Crystal & Symmetry & Method & Result \\
\hline
LuRu3B2 & P6/mmm & GAM & cell volume 76.83 Å³; number of atoms in the cell 6 \\
NaAuO2 & C2/m & MACE-MPA-0 (machine-learned potential) & cell volume (8 atoms) 114.2 Å³ \\
ZrCu & P4/nmm & EAM (force field) & cell volume (Z = 2) 66.01 Å³ \\
Co4In4Sn2BiSb & Pm & PET-OMat-S (machine-learned potential) & cell volume 244.7 Å³; number of atoms in the cell 12 \\